First-principles data

We ran r²SCAN+U on MgMoF6 in R-3 and found that its cell volume (hexagonal axes) is 318.5 Å³, its number of formula units Z is 3 and its volume per atom is 13.27 Å³.
When cubic PbHfO3 in Pm-3m is calculated with DFT-PBEsol, the unit cell volume (5 atoms) is 69.80 Å³.